First-principles data

Sn5ZnSe5Te (Pmm2, #25) / GGA-PBEsol / volume of the unit cell 314.4 Å³ / number of atoms in the cell 12
B5N4As (I-4m2, #119) / GGA-PBEsol / volume of the unit cell (Z = 2) 143.0 Å³ / volume per atom 7.151 Å³
Cd3MgS2Te2 (Pmm2, #25) / PET-MAD-S 1.6 (machine-learned potential) / volume of the unit cell 234.9 Å³ / number of atoms in the cell 8
NbSSe (P63mc, #186) / PBE+D3(BJ) / volume of the unit cell (6 atoms) 119.9 Å³
Sc3ZrSn2 (Cmmm, #65) / r²SCAN / volume of the unit cell (12 atoms) 274.7 Å³
alpha-NaCoPO4 / r²SCAN+rVV10 / volume of the unit cell (28 atoms) 296.2 Å³
B2 AuCd (Pm-3m, #221) / GGA-PBE / volume of the unit cell (2 atoms) 38.84 Å³
Sr4CoTiO8 (Cmmm, #65) / r²SCAN+U / volume of the unit cell 365.1 Å³ / number of formula units Z 2 / volume per atom 13.04 Å³
LiCaC2N (Cm, #8) / r²SCAN / volume of the unit cell (Z = 4) 249.6 Å³ / volume per atom 12.48 Å³
Mg2RuIn (P63/mmc, #194) / GGA-PBEsol / volume of the unit cell 152.6 Å³ / number of formula units Z 2 / volume per atom 19.08 Å³
Si2CGe (R3m, #160) / MACE-MPA-0 (machine-learned potential) / volume of the unit cell (hexagonal axes, Z = 3) 178.1 Å³ / volume per atom 14.84 Å³
Nd2H2SeS (P-3m1) / r²SCAN / volume of the unit cell (Z = 1) 106.6 Å³